Calculated properties

- CuAuGaAlTe4 (I-4), temperature: 600, bands: hse06, carriers: holes, doping: 19: AMSET without the carriers' screening of phonons (r²SCAN's bands fitted to HSE06's, with spin-orbit coupling) AMSET thermopower at 600 K for 10¹⁹ cm⁻³ hole doping 365 μV/K, AMSET power factor S²σ at optimal hole doping at 600 K 23.4 μW/(cm K²), p-type PF_max (AMSET, best axis, 600 K) 23.8 μW/(cm K²), p-type power factor anisotropy at 600 K (AMSET, best-axis peak over worst-axis value at the same doping) 1.1, p-type zT_max at 600 K for an assumed κ_lat 0.84